crystal; space group; method; result
Mg2ScSbO6; R3; r2SCAN+SOC; "spin splitting ΔE_VB 6 meV; spin splitting Δ_CB 0.00 meV"
Ba3As4O; P21/c; r2SCAN+SOC; "spin splitting ΔE_VB 0.00 meV; coefficient α of the SOC-induced valence-band spin splitting 0.00 eV Å; spin splitting Δ_CB 0.00 meV; linear spin-splitting coefficient of the conduction band 0.00 eV Å"
CsCF5; Amm2; r2SCAN+SOC; "spin splitting ΔE_VB 94 meV; spin splitting Δ_CB 0.00 meV"
KNaTiBr6; P312; r2SCAN+SOC; "spin splitting ΔE_VB 33 meV; spin splitting Δ_CB 0.00 meV"